| Crystal | Space group | Functional | Distance to the convex hull [meV per atom] | Crystal binding energy relative to isolated atoms [eV atom⁻¹] | Fermi-level density of states [per eV per atom] | γ$_{bare}$ [mJ/(mol K²)] | Density [g/cm3] |
|---|---|---|---|---|---|---|---|
| GaAgMg | Pmma, no. 51 | DFT-r2SCAN | 35 | 2.59 | 0.30 | 2.13 | 6.17 |